{"compound": "cubic TlSb", "space_group": "Pm-3m", "method": "r²SCAN+rVV10", "unit-cell volume (2 atoms) [Å³]": 56.56, "volume per atom [Å³]": 28.28}
{"compound": "trigonal Be2ScGdSi2", "space_group": "P-3m1", "method": "DFT (r2SCAN)", "unit cell volume [Å³]": 98.88, "number of atoms in the cell": 6}
{"compound": "K3(TeO3)I", "space_group": "P3", "method": "DFT (r2SCAN)", "volume of the conventional unit cell [Å³]": 252.6, "number of atoms in the cell": 8}
{"compound": "monoclinic Ag4LaLi3", "space_group": "C2/m", "method": "DFT (PBEsol)", "unit cell volume (Z = 2) [Å³]": 304.3, "volume per atom [Å³]": 19.02}
{"compound": "orthorhombic In2GeS4", "space_group": "Imma", "method": "r²SCAN+rVV10", "volume of the unit cell [Å³]": 642.6, "number of atoms in the cell": 28}
{"compound": "orthorhombic Zn2SiGeAs4", "space_group": "Ama2", "method": "DFT (PBEsol)", "volume of the conventional unit cell (32 atoms) [Å³]": 703.5}
{"compound": "CsCl-type CsBr", "method": "rev-vdW-DF2", "volume of the unit cell (2 atoms) [Å³]": 77.96}
{"compound": "orthorhombic Sc2CaO4", "space_group": "Pnma", "method": "DFT (r2SCAN)", "unit-cell volume [Å³]": 328.7, "number of formula units Z": 4}
{"compound": "Y2Cu4Zn3Al", "space_group": "P-4m2", "method": "DFT (r2SCAN)", "unit cell volume (10 atoms) [Å³]": 167.4}
{"compound": "rutile-type RuO2", "method": "MACE-MPA-0 (machine-learned potential)", "unit cell volume [Å³]": 65.84, "number of formula units Z": 2}
{"compound": "cubic Fe4ScSb12", "space_group": "Im-3", "method": "DFT (r2SCAN)", "unit cell volume (34 atoms) [Å³]": 768.1, "volume per atom [Å³]": 22.59}
{"compound": "monoclinic Rb5HBr3F", "space_group": "Cm", "method": "PBEsol+D3(BJ)", "conventional cell volume (Z = 2) [Å³]": 627.8}
{"compound": "monoclinic AuCaO2", "space_group": "C2/m", "method": "AM05", "volume of the unit cell [Å³]": 222.8, "number of formula units Z": 4, "volume per atom [Å³]": 13.93}
{"compound": "HgInAlTe4", "space_group": "I-4", "method": "HSE06+D3", "volume of the unit cell (Z = 2) [Å³]": 443.9}
{"compound": "monoclinic In2Sc2AlYN6", "space_group": "C2", "method": "PET-MAD-S 1.6 (machine-learned potential)", "cell volume V [Å³]": 283.4, "number of atoms in the cell": 24, "volume per atom [Å³]": 11.81}
{"compound": "CaCl2", "space_group": "Fm-3m", "method": "SCAN", "unit cell volume (12 atoms) [Å³]": 297.5}